Simulation summary

| Formula | Symmetry | Theory | Remark | Result |
|---|---|---|---|---|
| D022 VPt3 | I4/mmm | OFR2 | - | volume of the unit cell 116.2 Å³; number of formula units Z 2 |
| CoC | P-3m1 | r2SCAN+rVV10 | - | volume of the unit cell (Z = 4) 71.92 Å³; volume per atom 8.990 Å³ |
| antiperovskite Cr3GaN | Pm-3m | RPBE | - | unit cell volume 57.22 Å³; number of atoms in the cell 5 |
| tetragonal tungsten(VI) oxide | P4/ncc, No. 130 | PET-MAD-S 1.6 (machine-learned potential) | - | volume of the conventional unit cell 217.7 Å³; number of atoms in the cell 16 |
| tetragonal Sc$_{2}$RuPd | P4/mmm, No. 123 | r²SCAN | - | volume of the conventional unit cell (4 atoms) 67.91 Å³ |
| β′-AuZn | - | r²SCAN | - | unit cell volume 31.22 Å³; number of formula units Z 1 |
| AlScO3 | C2/m | SevenNet-l3i5 (machine-learned potential) | - | unit cell volume 214.0 Å³; number of formula units Z 4 |
| hexagonal quicklime (CaO) | P6$_{3}$/mmc, No. 194 | rigid-ion Morse (force field) | - | volume of the conventional unit cell 54.98 Å³; number of atoms in the cell 4 |
| orthorhombic Nb$_{3}$CN$_{2}$ | Ima2, No. 46 | GGA-PBEsol | - | unit cell volume (24 atoms) 275.6 Å³ |
| HfZrN2 | P-6m2 | LAK | - | volume of the unit cell 48.38 Å³; number of formula units Z 1; volume per atom 12.09 Å³ |
| tetragonal Th$_{3}$Si$_{2}$ | P4/mbm, No. 127 | r²SCAN | - | volume of the unit cell (Z = 2) 257.2 Å³ |
| L21 TaRu$_{2}$Al | - | WC | - | unit cell volume (Z = 4) 231.5 Å³; volume per atom 14.47 Å³ |
| cubic CaPd$_{3}$Ti$_{4}$O$_{12}$ | I23, No. 197 | r²SCAN | - | volume of the conventional unit cell (40 atoms) 421.2 Å³; volume per atom 10.53 Å³ |
| MgMnIrPt | F-43m | r2SCAN+rVV10 | not the ground state | cell volume V (16 atoms) 232.0 Å³ |
| anticotunnite lithia | - | r²SCAN | - | unit cell volume 90.79 Å³; number of atoms in the cell 12 |
| tetragonal CaZrN$_{2}$ | P4/nmm, No. 129 | GGA-PBEsol | - | unit cell volume (8 atoms) 126.2 Å³; volume per atom 15.78 Å³ |
| monoclinic barium orthotitanate | - | r²SCAN | - | unit-cell volume (Z = 4) 497.6 Å³ |
| Be2HgZnTe4 | P3m1 | HSE | - | unit cell volume (8 atoms) 216.2 Å³ |
| CdZn2S2Se | P63mc | r²SCAN | - | unit cell volume (Z = 2) 270.0 Å³; volume per atom 22.50 Å³ |
| tetragonal Pd$_{5}$Cd$_{4}$Si | P4/mmm, No. 123 | r²SCAN | - | cell volume V (Z = 1) 162.8 Å³ |
| orthorhombic strontium orthostannate (Sr$_{2}$SnO$_{4}$) | Cmce, No. 64 | r²SCAN | - | cell volume V 416.4 Å³; number of atoms in the cell 28 |
| tetragonal BaLuSb | I4/mmm, No. 139 | r2SCAN+rVV10 | - | unit cell volume 411.0 Å³; number of formula units Z 4 |
| NbIr2Al | Fm-3m | BLYP | - | cell volume 258.9 Å³; number of formula units Z 4 |
| trigonal SrGeCO | P3m1, No. 156 | MACE-MPA-0 (machine-learned potential) | - | volume of the conventional unit cell 77.69 Å³; number of formula units Z 1; volume per atom 19.42 Å³ |